Computed values

1. LaIrAl (space group Pnma): PBE magnetic moment per formula unit 0.00 μB
2. Li₂CeAs₂ (space group P3̄m1): r2SCAN magnetic moment per formula unit 0.00 μB
3. RbLiO (space group Pnma): r2SCAN+rVV10 magnetic moment per formula unit 0.00 μB
4. CaCuIn₂ (space group Cmcm): r2SCAN magnetic moment per formula unit 0.00 μB
5. CrZn₂ (space group P6₃/mmc): r2SCAN magnetic moment per formula unit 0.00 μB
6. UNTe (space group P4/nmm): r2SCAN (remark: the magnetic order is undecided) magnetic moment per formula unit 1.00 μB
7. Sc₃Ti₅N₈ (space group R3̄m): r2SCAN+rVV10 magnetic moment per formula unit 0.00 μB
8. InTe (space group Cmc21): r2SCAN magnetic moment per formula unit 0.00 μB
9. Mo₂GaB₂ (space group I4̄m2): r2SCAN magnetic moment per formula unit 0.00 μB
10. Fr₂MoOCl₅ (space group I4mm): TPSS (remark: other calculations of this phase find no net moment) magnetic moment per formula unit 1.00 μB
11. RhSbS (space group P2₁3): r2SCAN magnetic moment per formula unit 0.00 μB
12. B2 BeCo: PBEsol magnetic moment per formula unit 0.38 μB
13. Ni3TeO6 (space group R3): PBEsol magnetic moment per formula unit 2.0 μB
14. Cr₂CoRh₉ (space group P4/mmm): r2SCAN magnetic moment per formula unit 0.60 μB
15. Ni₃Cu (space group C2/m): r2SCAN magnetic moment per formula unit 1.94 μB
16. NaInPaBr₆ (space group P3̄1c): r2SCAN+rVV10 magnetic moment per formula unit 1.00 μB
17. Cs₂NiO₃ (space group Cmcm): r2SCAN magnetic moment per formula unit 0.00 μB
18. Cr2TiTa2C5 (space group R3m): PBEsol (remark: another spin order may be lower) magnetic moment per formula unit 2.75 μB
19. DyHO₂ (space group P2₁/m): OFR2 (remark: other calculations of this phase find no net moment) magnetic moment per formula unit 5.0 μB
20. Eu2Bi3 (space group Immm): PBEsol+SOC (remark: another spin order may be lower) magnetic moment per formula unit 13.59 μB
21. RaGdCuTe₃ (space group Cmcm): r2SCAN+rVV10 magnetic moment per formula unit 0.00 μB
22. MgZn(NH₂)₂F₂ (space group P2₁): HSE06 magnetic moment per formula unit 0.00 μB
23. ThRuGaH₂ (space group P6₃/mmc): r2SCAN magnetic moment per formula unit 0.00 μB
24. Be₈BCl₃F₁₆ (space group Imm2): r2SCAN magnetic moment per formula unit 0.00 μB